Simulation summary

Calculations on C16H8N2 (P-1, #2) with r²SCAN+rVV10 yield a mean Bader charge on carbon atoms of 0.12 e, a mean Bader charge on hydrogen atoms of 0.08 e and a mean Bader charge on nitrogen atoms of -1.27 e.
Calculations on SrRh4In2Ge4 (I-42m) with r2SCAN meta-GGA yield an electric field gradient Vzz at In of -21.7 ×10²¹ V/m², a ηQ(In) of 0.53, an In quadrupolar coupling constant CQ (absolute value) of 405 MHz, a highest-frequency In NQR line of 66.0 MHz, an electric field gradient Vzz at Ge of -19.0 ×10²¹ V/m² and a ηQ(Ge) of 0.19.
With r²SCAN with HSE06 band edges, we obtain for a hydrogen interstitial defect in potassium tantalum sulfide KTaS5 (P2_1/c, #14) an E_ZPL (hole capture, initial charge 0) of 1.23 eV and a classical barrier height Eb for nonradiative h⁺ capture at q = 0 of 0.01 eV.
With r²SCAN50, we obtain for cadmium at the thallium position (6-fold site) in sodium silver thallium fluoride NaAgTl2F6 (R3, #146) (1 out of 6) a calculated maximum gap around the Fermi energy of 5.696 eV, a calculated occupied-unoccupied gap of 5.696 eV, a cell spin magnetic moment of 1 μ_B and a largest local magnetic moment (spin contribution) of 0.738 μ_B.